First-principles data

compound; symmetry; case; functional; result; observed
triclinic C7H6BFO2; P-1; -; r2SCAN+rVV10; "hole effective mass at 3 degrees from the crystallographic a direction 1.3 m_0; hole effective mass at 14° from the b axis 11 m_0; valence-band hole effective mass at an angle of 7° to the reciprocal axis c* 15 m_0"; -
tetragonal YRhAl5; P4/mmm; -; DFT-r2SCAN; compression modulus 102 GPa; -
orthorhombic Ca3Pt2Ag; Cmmm; -; DFT-r2SCAN; "reflectance at 450 nm 52 %; reflectance at 550 nm 66 %; reflectance at 633 nm 72 %; reflectance at 650 nm 73 %"; -
film of cubic YB6(111) on TaN(10-10) [P-62m]; -; -; r2SCAN+rVV10; "separation work 3.63 J m-2; shortest distance across the interface 1.57 Å; work function difference (YB6 minus TaN) 0.19 eV"; -
hexagonal Tm2Co12P7; P-6; -; DFT-r2SCAN; "nearest-neighbour bond length d(Co–P) 2.11 Å; nearest-neighbour bond length d(Tm–P) 2.78 Å"; -
monoclinic CsHSO4; P21/m; -; DFT-r2SCAN; "hull distance 11 meV per atom; cohesive energy (E_coh) 4.14 eV/atom; volumetric mass density 3.37 g/cc"; CsHSO4 (P21/c): density 3.352 g/cm³ (289 K)
monoclinic AgIn(SO4)2; C2/m; mobile electrons; r2SCAN + SOC; "Seebeck coefficient (1e+18 cm⁻³ doping, 900 K) -547 uV/K; Seebeck coefficient (1e+19 cm⁻³ doping, 900 K) -350 uV/K; Seebeck coefficient (1e+20 cm⁻³ doping, 900 K) -166 uV/K"; -
Zr12AlSn3; P4/mmm; -; DFT-r2SCAN; (ρλ)_max (worst transport axis) 20.9 ×10⁻¹⁶ Ω m²; -
cubic Sc4PSe3; Pm-3m; (111)-plane biaxial strain: -1%; HSE03; "strain energy E_s 1.777 meV per atom; average in-plane stress (tensile positive) -1.440 GPa"; -
monoclinic AgCdGaTe3; Cc; -; r2SCAN+rVV10; net magnetic moment μ 0.00 μB/atom; -
orthorhombic Pd2ZrTe4; Cmcm; -; DFT-r2SCAN; "number of 4d electrons per palladium atom in filled states 9.3; Pd 4d-band center vs. E_F (occupied states) -3.06 eV; number of 4d electrons per zirconium atom in filled states 2.9; Zr 4d-band center vs. E_F (occupied states) -2.62 eV; number of 5s electrons per tellurium atom in filled states 1.8; Te 5s-band center vs. E_F (occupied states) -11.62 eV"; -
tetragonal LiTlS; P4/nmm; V_Li center, under the most favorable growth conditions for the defect; r2SCAN+rVV10 with HSE06 band edges; formation energy (E_F = E_g/2) 0.27 eV; -